Simulation summary

Calculations on AgAl2AsSe2 in I-4m2, No. 119 with MS0 yield a conventional cell volume of 289.6 Å³ and a number of atoms in the cell of 12.